DFT results

- Au7AgCoSn3 [Imm2]: DFT-PBEsol (remark: doubtful) magnetic moment per atom 0.08 μB per atom
- CrAu14Sb [Amm2], Sb-121 Moessbauer spectrometry: DFT-r2SCAN δ(Sb) relative to InSb -1.99 mm/s, quadrupole coupling eQV_zz at the Sb site 10.11 mm/s, antimony electric field gradient (Vzz) -23.1 ×10²¹ V/m², electric field gradient asymmetry η at the antimony nucleus 0.08
- Ru2GeP [P21/m], spin-orbit: if heavy: r2SCAN with the coupling to phonons Sommerfeld coefficient γ (r2SCAN, SOC-corrected where applicable) 2.69 mJ/(mol K²)
- C11H9ClN2 [P-1]: r2SCAN+rVV10 single-crystal elastic constant C45 -1.1 GPa, single-crystal elastic constant C46 -0.4 GPa, single-crystal elastic constant C56 -1.0 GPa
- SrNdInO4 [I4mm]: an optimally tuned hybrid (remark: 4f levels left out) theoretical energy band gap 4.84 eV
- Sc3Mg2In [P-3m1], (0001) surface, ending in Mg over Sc: DFT-r2SCAN work function Φ 3.62 eV
- Mn [Im-3m]: DFT-r2SCAN average spin moment per Mn atom including induced moments 3.86 μB
- sillimanite (Al2SiO5), O_i defect: DFT-HSE06 (+/2+) double donor level above the valence band 0.73 eV, (+/2+) double donor level below the conduction band 6.34 eV, (0/+) donor level above the valence band 1.69 eV, (0/+) donor level below the conduction band 5.38 eV, (-/0) acceptor level above the valence band 3.00 eV, (-/0) acceptor level below the conduction band 4.07 eV
- rhombohedral Al4C3 [R-3m], Vac_Al^{0} defect, 6c position, (x, y, z) = (0, 0, 0.29), aluminum-rich environment: DFT-r2SCAN defect formation energy (no ionic relaxation) 5.94 eV, net moment change 1.1 μB
- BaNbSbO6 [P-31c], Vac_Ba defect: r2SCAN with HSE06 band edges (remark: further charges may be stable) (2-/-) double acceptor level above the valence band 1.46 eV, (2-/-) double acceptor level below the conduction band 2.75 eV
- Na3EuTi2Nb2O12 [P1]: DFT-r2SCAN electron effective mass m* 14.00 m0
- cubic CoSi(110) deposited on cubic Cu3Au(110): r2SCAN+rVV10 ideal work of separation 2.89 J/m², d_min (film–substrate) 2.26 Å, work function of CoSi minus that of Cu3Au 0.55 eV
- Ag2Bi2O2SeS [P4mm]: HSE06 + spin-orbit coupling carrier concentration n = p in the undoped material at 600 K 5.3e+15 cm^-3, carrier concentration n = p in the undoped material at 900 K 2.4e+17 cm^-3
- CoAl3O6 [R3], temperature: 300: DFT-HSE06 BTE-predicted c-direction phonon thermal conductivity κph at 300 K in HSE06 38.11 W/m·K
- non-crystalline Si2N2O, S_N defect, averaged over sites: DFT-HSE06 (remark: this method missed its lab check in oxides; a learned potential made the glass) ε_vert(0→+1) − E_VBM 0.82 eV, vertical (Franck–Condon) 0 → +1 transition level below the CBM 3.77 eV, ε_vert(0→-1) − E_VBM 3.99 eV, vertical (Franck–Condon) 0 → -1 transition level below the CBM 0.60 eV
- P63/mmc Ti(0001) on F-43m InP(110): r2SCAN+rVV10 (remark: this method failed a lab check: work of separation) ideal work of separation 2.79 J/m²
- CsRe(H3PO4)(HPO4)2 [P-1]: DFT-r2SCAN single-crystal elastic constant C24 -2.7 GPa, single-crystal elastic constant C25 -3.4 GPa, single-crystal elastic constant C26 -6.3 GPa, single-crystal elastic constant C34 -7.7 GPa, single-crystal elastic constant C35 -2.3 GPa, single-crystal elastic constant C36 2.1 GPa
- Rb2NaHoF6 [I4/m], Mg_Na defect: r2SCAN with HSE06 band edges (remark: further charges may be stable) 0–0 transition energy for hole capture starting from charge state 0 8.10 eV, Franck–Condon shift for hole capture at charge 0 1.68 eV, mean phonon energy ħω for hole capture at q = 0 32 meV, lower bound on the Huang–Rhys factor S for hole capture in charge state 0 51.7, classical barrier ΔEb for non-radiative hole capture in the 0 charge state 6.14 eV, Eem (radiative h⁺ capture, initial charge 0) 6.42 eV
- tetragonal Sn(101) deposited on triclinic HfZrO4(110) [baddeleyite (110)]: r2SCAN+rVV10 d_min (film–substrate) 2.16 Å, interfacial dipole energy 1.48 eV
- Fe2ZrGe2 [I4/mmm], cell parameters taken from Fe2ZrSi2: DFT-PBEsol N(E) within ~0.2 eV of EF 0.791 states/eV per atom
- hexagonal delafossite YCuO2, (0001) plane strained biaxially by +0.5%: AM05 theoretical energy band gap 2.71 eV; vs measured: unstrained YCuO2 (phase not stated): optical gap = 3.5 eV
- Ba3SeTe2 [Immm]: DFT-PBEsol lowest zone-center optical phonon frequency (negative if imaginary) 55.35 1/cm, ε∞ (isotropic average) 6.043, orientationally averaged refractive index in the long-wavelength limit 2.458
- C4H6ClLiO6 [P-1]: r2SCAN+rVV10 single-crystal elastic constant C24 -0.8 GPa, single-crystal elastic constant C25 -1.3 GPa, single-crystal elastic constant C26 3.4 GPa, single-crystal elastic constant C34 1.9 GPa, single-crystal elastic constant C35 5.8 GPa, single-crystal elastic constant C36 1.9 GPa
- Na0.5Ag0.5NbO3/NaTa0.75Nb0.25O3 interface (substrate: SrTiO3(001)): a dielectric-dependent hybrid + spin-orbit coupling valence-band edge of Na0.5Ag0.5NbO3 above that of NaTa0.75Nb0.25O3 0.993 eV, theoretical energy gap of Na0.5Ag0.5NbO3 2.49 eV, theoretical energy gap of NaTa0.75Nb0.25O3 4.07 eV